La2Ni8As in Amm2
functional: DFT-r2SCAN
La-site Vzz: 3.04 ×10²¹ V/m²
(Vxx − Vyy)/Vzz at the La site: 0.91
La quadrupolar coupling constant CQ (absolute value): 15.1 MHz
highest pure quadrupole resonance frequency of lanthanum: 2.95 MHz
As-site Vzz: 4.12 ×10²¹ V/m²
(Vxx − Vyy)/Vzz at the As site: 0.08

Gd24YGa7O48 in Cm
functional: DFT-r2SCAN
remark: the magnetic order is undecided
largest atom-resolved magnetic moment: 6.86 μ_B
saturation magnetization: 0.00 T
magnetic energy difference ΔE = E_other − EFM (lowest-energy other order): -3 meV per magnetic atom

RbKSn2Bi2 in P3m1
functional: DFT-HSE06
calculated energy gap: 0.15 eV

Ce3PuO8 in R-3m
functional: r²SCAN+U
⟨q_Bader⟩(Ce): 2.42 e
⟨q_Bader⟩(Pu): 2.52 e
⟨q_Bader⟩(O): -1.22 e

K2ZnGeCl6 in R3
functional: MS-B86bl
cell volume per atom: 38.3 Å³/atom

CaCuP2O7 in P21/c
functional: r²SCAN+U
total magnetic moment per atom: 0.00 μB per atom

PtNiCuAl3 in P3m1, [1-100] axis strained uniaxially by -1.2%
functional: DFT-HSE06
cell volume per atom: 13.1 Å³/atom

ScPtAs in F-43m
functional: DFT-r2SCAN
imaginary part of the interband dielectric function at 3 eV: 19
imaginary part of the interband dielectric function at 5 eV: 9.1